Computed values

At the r²SCAN level, Ga1 Y6 Zn5 [#65] shows an E_above_hull of 11 meV/atom, a cohesive energy of 3.35 eV per atom, a DOS at the Fermi level of 0.86 per eV per atom, an unrenormalized Sommerfeld coefficient γ0 of 24.2 mJ/(mol K²) and a volumetric mass density of 5.68 g cm⁻³.
According to r²SCAN, ScAgAl [P-6m2] has an E_above_hull of 23 meV/atom, a cohesive energy of 3.89 eV per atom, a DOS at the Fermi level of 0.63 per eV per atom, an unrenormalized Sommerfeld coefficient γ0 of 4.47 mJ/(mol K²) and a volumetric mass density of 5.30 g cm⁻³.